Within SCAN, SiAl2 (space group P-3m1, no. 164) is found to have a volume of the conventional unit cell (3 atoms) of 45.83 Å³. Within r2SCAN, BaNi2P8 (space group Fm-3m, no. 225) is found to have a unit cell volume of 845.2 Å³ and a number of formula units Z of 4. Sc6As3Se2 (space group C2/m, no. 12) was studied in r2SCAN, where its conventional cell volume (Z = 2) equals 475.0 Å³. Within PET-OMat-S+D3(BJ) (machine-learned potential), MgScNO (space group P4/mmm, no. 123) is found to have a volume of the unit cell of 42.10 Å³ and a number of formula units Z of 1. BaAlSn3 (space group C2/m) was studied in r2SCAN, where its unit-cell volume equals 628.8 Å³ and its number of formula units Z equals 4. Sn2Se (space group P6_3/mmc, no. 194) was studied in HISS (remark: doubtful: it relaxed to a cell whose proportions differ from the given one's by over 8%), where its unit cell volume (Z = 2) equals 156.4 Å³ and its volume per atom equals 26.07 Å³. Within r2SCAN, Sr2Pd18Sb3P7 (space group P3m1, no. 156) is found to have a unit cell volume of 544.8 Å³ and a number of atoms in the cell of 30. Within PBEsol, TlLi2Sb (space group Fm-3m) is found to have a unit cell volume of 335.2 Å³, a number of formula units Z of 4 and a volume per atom of 20.95 Å³. Within LAK, Hf2ZrNbO8 (space group P-42m, no. 111) is found to have a volume of the unit cell (Z = 1) of 136.5 Å³ and a volume per atom of 11.37 Å³. Within GFN1-xTB (tight binding), Sn3Si (space group P-4m2, no. 115) is found to have a cell volume V of 122.6 Å³ and a number of atoms in the cell of 4. Within SevenNet-l3i5 (machine-learned potential), Cs6OTe2 (space group P-3m1, no. 164) is found to have a volume of the conventional unit cell of 394.2 Å³ and a number of atoms in the cell of 9. VTaGe (space group P-62m, no. 189) was studied in PBEsol, where its unit cell volume (Z = 3) equals 135.2 Å³. Within r²SCAN+rVV10, TlAsS2 (space group P2_1/c, no. 14) is found to have a volume of the conventional unit cell (Z = 8) of 824.3 Å³ and a volume per atom of 25.76 Å³. Cd3Be3Se2Te4 (space group Cm, no. 8) was studied in PBEsol, where its unit cell volume (Z = 2) equals 616.0 Å³. Within PET-OMat-S+D3(BJ) (machine-learned potential), Mo2S3Se (space group P1, no. 1) is found to have a volume of the conventional unit cell of 107.7 Å³ and a number of atoms in the cell of 6. rock-salt TaC (space group Fm-3m) was studied in LDA, where its cell volume V (8 atoms) equals 86.00 Å³. La6CuAgAl6Si4 (space group P-62m, no. 189) was studied in r2SCAN, where its volume of the conventional unit cell (Z = 1) equals 404.0 Å³. Within LDA, Cr2MoWN4 (space group Fmm2, no. 42) (remark: doubtful) is found to have a cell volume of 283.3 Å³ and a number of formula units Z of 4. Within r2SCAN, AlN (aluminum nitride) (space group Fd-3, no. 203) is found to have a volume of the unit cell (192 atoms) of 3322 Å³. cubic strontium fluoride (space group Fm-3m, no. 225) was studied in BEEF-vdW, where its volume of the conventional unit cell (Z = 4) equals 207.7 Å³. HfGe2 (space group Fddd) was studied in PET-OMat-S (machine-learned potential), where its cell volume equals 430.6 Å³, its number of formula units Z equals 8 and its volume per atom equals 17.94 Å³. beta-quartz silicon dioxide was studied in vdW-DF2, where its unit cell volume equals 129.2 Å³, its number of atoms in the cell equals 9 and its volume per atom equals 14.36 Å³. Within PET-OMat (a learned potential that was trained on PBE), at its own relaxed structure and not DFT's, antifluorite lithium selenide (space group Fm-3m, no. 225) is found to have a volume of the unit cell (12 atoms) of 215.9 Å³ and a volume per atom of 17.99 Å³. Within r2SCAN, NaGaSiO4 (space group Pna21) is found to have a conventional cell volume (28 atoms) of 372.1 Å³.